DFT results

Within r²SCAN+rVV10 with HSE06 band edges, F-43m GaP(100) on F-43m ZnS(100), fit 2 is found to have a VBM of GaP relative to ZnS of 0.73 eV. Experimentally, the interface of ZnS with GaP has a valence band offset of 0.83 eV (GaP's edge is the higher).
Within r²SCAN+rVV10 with HSE06 band edges, a film of Ca2SnO4(101) on ZrSe3(001) is found to have a VBM of Ca2SnO4 relative to ZrSe3 of -0.74 eV and a CBM of Ca2SnO4 relative to ZrSe3 of 2.79 eV.
Within r²SCAN+rVV10 with HSE06 band edges, a film of SnO2(100) on CaZn2P2(10-11) is found to have a VBM of SnO2 relative to CaZn2P2 of -3.47 eV and a CBM of SnO2 relative to CaZn2P2 of -2.12 eV.
a film of Ag3PO4(100) on Sr3Ti2O7(001) was studied in r²SCAN+rVV10 with HSE06 band edges, where its VBM of Ag3PO4 relative to Sr3Ti2O7 equals -0.386 eV and its CBM of Ag3PO4 relative to Sr3Ti2O7 equals -2.07 eV.
a film of SiSe2(100) on Bi2Te3(0001) was studied in r²SCAN+rVV10 with HSE06 band edges, where its VBM of SiSe2 relative to Bi2Te3 equals -0.884 eV and its CBM of SiSe2 relative to Bi2Te3 equals 1.51 eV.
Within r²SCAN+rVV10 with HSE06 band edges, a film of ZnSiN2(100) on ZnO(10-10) is found to have a VBM of ZnSiN2 relative to ZnO of 0.589 eV and a CBM of ZnSiN2 relative to ZnO of 2.95 eV.
P-3m1 CaI2(0001) on P-3m1 BaMg2As2(0001) was studied in r²SCAN+rVV10 with HSE06 band edges, where its VBM of CaI2 relative to BaMg2As2 equals -3.31 eV and its CBM of CaI2 relative to BaMg2As2 equals -0.607 eV.
a film of SrZn2As2(0001) on hexagonal CdS(0001)A was studied in r²SCAN+rVV10 with HSE06 band edges, where its VBM of SrZn2As2 relative to CdS equals 1.72 eV and its CBM of SrZn2As2 relative to CdS equals 0.62 eV.
Within r²SCAN+rVV10 with HSE06 band edges, a film of SrCl2(110) on CuGaSe2(101) is found to have a VBM of SrCl2 relative to CuGaSe2 of -3.00 eV and a CBM of SrCl2 relative to CuGaSe2 of 2.29 eV.
Within r²SCAN+rVV10 with HSE06 band edges, a film of SrCaSn(101) on PtS(110) is found to have a VBM of SrCaSn relative to PtS of 0.74 eV and a CBM of SrCaSn relative to PtS of -0.20 eV.
a film of AlAs(100) on CuBr(100), lattice match 2 was studied in r²SCAN+rVV10 with dielectric-dependent hybrid r²SCAN band edges (remark: not checked against measurements), where its VBM of AlAs relative to CuBr equals -0.15 eV and its CBM of AlAs relative to CuBr equals -0.59 eV.
Pm-3m ScF3(110) on R-3m LaSb5O12(10-14) was studied in r²SCAN+rVV10 with HSE06 band edges, where its VBM of ScF3 relative to LaSb5O12 equals -2.85 eV and its CBM of ScF3 relative to LaSb5O12 equals 1.24 eV.
a film of ZnSe(110) on Ga2AsP(112) [zincblende (110)], lattice match 2 was studied in r²SCAN+rVV10 (remark: not checked against measurements), where its VBM of ZnSe relative to Ga2AsP equals -0.68 eV and its CBM of ZnSe relative to Ga2AsP equals -0.29 eV.
a film of Cs2TeCl6(100) on NaF(100) was studied in r²SCAN+rVV10 with HSE06 band edges, where its VBM of Cs2TeCl6 relative to NaF equals 2.61 eV and its CBM of Cs2TeCl6 relative to NaF equals -3.04 eV.
Within r²SCAN+rVV10 with HSE06 band edges, a film of Na2PtO2(001) on CuInTe2(110) is found to have a VBM of Na2PtO2 relative to CuInTe2 of -0.44 eV and a CBM of Na2PtO2 relative to CuInTe2 of 1.92 eV.
Within r²SCAN+rVV10 with HSE06 band edges, a film of BaO2H2(001) on hexagonal GaN(10-10) is found to have a VBM of BaO2H2 relative to GaN of -1.77 eV and a CBM of BaO2H2 relative to GaN of 1.51 eV.
Within r²SCAN+rVV10 with dielectric-dependent hybrid r²SCAN band edges, a film of ZnSnP2(110) on InGaAs2(112) [zincblende (110)], lattice match 2 (remark: not checked against measurements) is found to have a VBM of ZnSnP2 relative to InGaAs2 of -0.40 eV and a CBM of ZnSnP2 relative to InGaAs2 of 0.79 eV.
a film of TiO2(112) [I4_1/amd] on InGaP2(112) [zincblende (110)] was studied in r²SCAN+rVV10 with HSE06 band edges, where its VBM of TiO2 relative to InGaP2 equals -2.40 eV and its CBM of TiO2 relative to InGaP2 equals -0.592 eV.
a film of MgSiAs2(110) on CuGaSe2(110) was studied in r²SCAN+rVV10 with HSE06 band edges (remark: this method missed its lab check), where its VBM of MgSiAs2 relative to CuGaSe2 equals -0.16 eV and its CBM of MgSiAs2 relative to CuGaSe2 equals 0.23 eV.
Within r²SCAN+rVV10 with HSE06 band edges, a film of PbBr2(100) on Ca2Si(100) is found to have a VBM of PbBr2 relative to Ca2Si of -2.96 eV.
Pbam PbZrO3(001) on Pm-3m SrZrO3(100) was studied in r²SCAN+rVV10 with HSE06 band edges, where its VBM of PbZrO3 relative to SrZrO3 equals 0.733 eV and its CBM of PbZrO3 relative to SrZrO3 equals -0.582 eV.
a film of Ba2ZrO4(001) on LaYO3(100) was studied in r²SCAN+rVV10 with HSE06 band edges, where its VBM of Ba2ZrO4 relative to LaYO3 equals 0.373 eV and its CBM of Ba2ZrO4 relative to LaYO3 equals -1.37 eV.
Within r²SCAN+rVV10 with HSE06 band edges, a film of LaCuOSe(100) on In6S7(001) is found to have a VBM of LaCuOSe relative to In6S7 of 0.14 eV and a CBM of LaCuOSe relative to In6S7 of 2.06 eV.
Within r²SCAN+rVV10 with HSE06 band edges, P-4m2 Si3Ge(112) [diamond structure (110)] on Fm-3m CaF2(110) is found to have a VBM of Si3Ge relative to CaF2 of 6.91 eV and a CBM of Si3Ge relative to CaF2 of -1.76 eV.
Within r²SCAN+rVV10 with HSE06 band edges, Fm-3m CaTe(100) on F-43m CdTe(110) is found to have a VBM of CaTe relative to CdTe of -0.0451 eV and a CBM of CaTe relative to CdTe of 0.688 eV.
Within HSE06 hybrid DFT, a film of ZnSnP2(110) on SiGe(110) (remark: not checked against measurements) is found to have a VBM of ZnSnP2 relative to SiGe of -0.64 eV.
Within r²SCAN+rVV10 with HSE06 band edges, a film of Bi2O2Se(103) on SrTiO3(110) is found to have a VBM of Bi2O2Se relative to SrTiO3 of 1.68 eV.
a film of AgSbF6(100) on cubic GaN(100) was studied in r²SCAN+rVV10 with HSE06 band edges, where its VBM of AgSbF6 relative to GaN equals -2.43 eV and its CBM of AgSbF6 relative to GaN equals -2.10 eV.
Within r²SCAN+rVV10 with HSE06 band edges, P-4m2 Si3Ge(112) [diamond structure (110)] on Pnma CaZrO3(100) is found to have a VBM of Si3Ge relative to CaZrO3 of 3.91 eV and a CBM of Si3Ge relative to CaZrO3 of -0.896 eV.
Within r²SCAN+rVV10 with HSE06 band edges, P4/nmm NaMgAs(001) on P42/mnm SnO2(100) is found to have a VBM of NaMgAs relative to SnO2 of 3.24 eV and a CBM of NaMgAs relative to SnO2 of 2.15 eV.
a film of Si2CN4(100) on InAs(110) was studied in r²SCAN+rVV10 with HSE06 band edges, where its VBM of Si2CN4 relative to InAs equals -1.70 eV and its CBM of Si2CN4 relative to InAs equals 3.78 eV.
Within r²SCAN+rVV10 with HSE06 band edges, a film of rhombohedral CuAlO2(01-12) on cubic CdS(110) is found to have a VBM of CuAlO2 relative to CdS of 0.339 eV and a CBM of CuAlO2 relative to CdS of 1.73 eV.